First-principles data

Ca$_6$HI$_2$N$_3$ [P$\bar{3}$m1] was studied in HSE06, where its theoretical band gap equals 3.1 eV.
Within r²SCAN, AmF$_{15}$Pb$_6$ [R3m] is found to have a theoretical band gap of 0.7 eV.
Within HSE06, CoMn5(PO4)6 [P1] is found to have a theoretical band gap of 2.0 eV.
Within r2SCAN+rVV10, AcCeSe$_4$Tl$_2$ [P2/m] is found to have a theoretical band gap of 0.9 eV.
Sc(NO3)3·5H2O [P-1] was studied in HSE06, where its theoretical band gap equals 5.4 eV.
Within HSE06, Ca$_2$Se$_5$Sn$_2$ [Cmc2$_1$] is found to have a theoretical band gap of 0.4 eV.
Ca$_3$Cu$_3$Zn [C2/m] was studied in r²SCAN, where its theoretical band gap equals 0.0 eV.
ordered Cs$_{0.5}$Rb$_{0.5}$Se$_{0.5}$S$_{0.5}$ [P3m1] was studied in HSE06, where its theoretical band gap equals 2.1 eV.
Within r2SCAN+rVV10, Al$_2$NbTe$_6$V [P$\bar{1}$] is found to have a theoretical band gap of 0.2 eV.
Within HSE06, Cu2GeSeS2 [Imm2] is found to have a theoretical band gap of 0.7 eV.
Within LDA, Ti2Mo2Se3Te5 [Cm] (at 8 GPa) is found to have a theoretical band gap of 0.0 eV.
TiPdGe [P-62m] (+2.4% biaxial strain in the (0001) plane) was studied in rSCAN, where its theoretical band gap equals 0.0 eV.
Within SOGGA, Cu$_4$Zn$_5$ [I4/mmm] is found to have a theoretical band gap of 0.0 eV.
Cu$_3$PtTi$_2$ [Fddd] was studied in r²SCAN, where its theoretical band gap equals 0.0 eV.
ordered Y$_3$SiTe$_{0.5}$S$_{1.5}$ [C2/m] was studied in HSE06, where its theoretical band gap equals 0.0 eV.
BCHf$_4$S$_2$ [P2/m] was studied in r²SCAN, where its theoretical band gap equals 0.0 eV.
ordered HfMoS$_{0.5}$Se$_{2.5}$Te [Pm] was studied in HSE06, where its theoretical band gap equals 0.0 eV.
C$_2$H$_8$Li$_2$N$_8$O$_8$ [C2/c] was studied in HSE06, where its theoretical band gap equals 2.4 eV.
Within optPBE-vdW, SiZnZr$_2$ [P4/mmm] is found to have a theoretical band gap of 0.0 eV.
Within r²SCAN, Hf2PtAu6 [C2/m] is found to have a theoretical band gap of 0.0 eV.
Within RS-DDH, Cs$_2$Se$_3$Ti [Cmcm] ((010) in-plane biaxial strain of -2%) is found to have a theoretical band gap of 2.0 eV.
Ag$_6$SSe$_2$ [C2/c] was studied in HSE06, where its theoretical band gap equals 1.4 eV.
Within HSE06, CuEuNdS$_3$ [Pnma] (remark: 4f levels left out) is found to have a theoretical band gap of 1.2 eV.
Li2Ca3Zn2P4 [C2/m] was studied in HSE06, where its theoretical band gap equals 1.4 eV.